Calculations on TiAgAl3 (P3m1, #156) with PBEsol yield a conventional cell volume (5 atoms) of 88.92 Å³ and a volume per atom of 17.78 Å³.
With HSE06, we obtain for Al2ZrSn4O13 (P2/m, #10) a unit cell volume (Z = 4) of 938.4 Å³.
With r2SCAN+rVV10, we obtain for La(CN2)F (P21/m, #11) a unit cell volume (Z = 2) of 132.8 Å³.
Calculations on AlB3O6 (P63/mmc, #194) with PBE yield a unit-cell volume of 234.8 Å³, a number of formula units Z of 2 and a volume per atom of 11.74 Å³.
Calculations on BaMg2In2N4 (I41/a, #88) with r2SCAN yield a unit cell volume (144 atoms) of 2210 Å³ and a volume per atom of 15.35 Å³.
With WC, we obtain for Cu (Fm-3m, #225) a unit cell volume (4 atoms) of 44.84 Å³ and a volume per atom of 11.21 Å³.
With r2SCAN, we obtain for TaNbP (Pnma, #62) a unit-cell volume of 189.4 Å³, a number of atoms in the cell of 12 and a volume per atom of 15.78 Å³.
Calculations on FrLuSe2 (R-3m, #166) with r2SCAN yield a unit cell volume (hexagonal axes) of 385.0 Å³ and a number of atoms in the cell of 12.
With PET-OMat-S+D3(BJ) (machine-learned potential), we obtain for WMoTe4 (Cm, #8) a unit cell volume of 292.3 Å³, a number of atoms in the cell of 12 and a volume per atom of 24.36 Å³.
Calculations on MgHgSn2P4 (I-4) with PBEsol+D3(BJ) yield a cell volume V (16 atoms) of 388.6 Å³.
With r2SCAN+rVV10, we obtain for K3ScV2O8 (P-3m1, #164) a unit-cell volume (14 atoms) of 208.3 Å³.
Calculations on GaAlAsN (P3m1) with r2SCAN yield a cell volume of 131.0 Å³, a number of atoms in the cell of 8 and a volume per atom of 16.38 Å³.
Calculations on HfTiZr2Pt2Si6 (Cm, #8) with PBEsol yield a cell volume of 384.9 Å³ and a number of formula units Z of 2.
With PET-OMat-S (machine-learned potential), we obtain for Ag2HfAs2 (P-3m1, #164) a unit cell volume of 101.5 Å³ and a number of atoms in the cell of 5.
With r2SCAN, we obtain for Ti6CO2 (P-31m, #162) a volume of the conventional unit cell (9 atoms) of 111.3 Å³.
Calculations on Li4FeTaO6 (C2) with r2SCAN+U yield a volume of the conventional unit cell (24 atoms) of 221.5 Å³.
Calculations on Mn3Al3Si2Ge (Fmm2, #42) with r2SCAN yield a cell volume V of 437.8 Å³ and a number of formula units Z of 4.
With MS0, we obtain for TiRu5 (P-62m) a volume of the conventional unit cell (Z = 1) of 82.62 Å³.
With r2SCAN, we obtain for Ag2MgF4 (Cmmm, #65) a volume of the unit cell (Z = 2) of 182.6 Å³ and a volume per atom of 13.04 Å³.
Calculations on CuIrO3 (P21212) with r2SCAN yield a volume of the conventional unit cell (Z = 4) of 216.0 Å³.
Calculations on Be5ZnAs2Se3 (C2221, #20) with r2SCAN+rVV10 yield a cell volume (44 atoms) of 741.0 Å³.
With r2SCAN, we obtain for InCu4Sn (F-43m) a volume of the conventional unit cell of 360.4 Å³ and a number of formula units Z of 4.
Calculations on Cu4MgO3 (Pmm2, #25) with r2SCAN yield a unit cell volume of 852.0 Å³, a number of atoms in the cell of 80 and a volume per atom of 10.65 Å³.
With HSE06, we obtain for BaPdGaSi2 (I4mm, #107) a unit cell volume of 206.1 Å³ and a number of atoms in the cell of 10.
With r2SCAN, we obtain for CaPtSn (P4/nmm, #129) a cell volume V (6 atoms) of 146.8 Å³.
Calculations on TiIrCoAl (P4mm, #99) with PBEsol yield a unit cell volume (Z = 1) of 52.20 Å³.
Calculations on TiV4W (F-43m, #216) with r2SCAN yield a conventional cell volume of 342.9 Å³ and a number of formula units Z of 4.
With SevenNet-l3i5 (machine-learned potential), we obtain for CuCdZnO3 (P-3m1, #164) a unit cell volume of 132.8 Å³ and a number of formula units Z of 2.
Calculations on Sr3CaRu2H12 (P-4m2, #115) with r2SCAN yield a conventional cell volume of 210.6 Å³, a number of atoms in the cell of 18 and a volume per atom of 11.70 Å³.
With r2SCAN, we obtain for Sc3Zr3IrTe2 (P-62m) a volume of the unit cell of 198.9 Å³, a number of atoms in the cell of 9 and a volume per atom of 22.10 Å³.
Calculations on K2NaMg4Ga4NH2O2F24 (P1, #1) with r2SCAN yield a cell volume of 543.6 Å³ and a number of formula units Z of 1.
Calculations on Sn3SiS2Se6 (P-3m1, #164) with PBE+D3(BJ) yield a volume of the unit cell (12 atoms) of 283.6 Å³.